RbNbB2O6 (P-1)
functional: r²SCAN
self-trapping energy E_ST for electrons: 0.40 eV
separation between the self-trapped electron level and the bottom of the conduction band: 1.08 eV
E_CBM − E_level for an electron self-trapped on niobium: 1.08 eV